Simulation summary

compound  space group  theory  remark  volume of the unit cell [Å³]  number of atoms in the cell
Ti2IrAl  No. 123  MACE-MPA-0 (machine-learned potential)  doubtful: it relaxed to a cell whose proportions differ from the given one's by over 8%  61.56  4